Gallium in an interstitial position (Ga$_\text{i}$) in zinc-blende cadmium sulfide was studied in a hydrogen-like model (on r²SCAN's band mass) (remark: a hydrogen-like estimate), where its donor level below the CBM equals 0.03 eV. Scandium incorporated on the silicon sublattice (Sc$_\text{Si}$) in monoclinic SiSeS in P2$_{1}$/c, No. 14 was studied in r²SCAN+rVV10, against HSE06's band edges, where its donor level below the CBM equals 2.69 eV, its acceptor transition level relative to the valence band maximum equals 1.00 eV and its deepest defect transition level, from the nearer of the VBM and CBM equals 1.00 eV. Ta on Se's site in Au2(SeO3)2(SeO4) in Cmc21 was studied in r²SCAN+rVV10, against HSE06's band edges, where its donor level below the CBM equals 0.70 eV and its deepest defect transition level, from the nearer of the VBM and CBM equals 0.70 eV.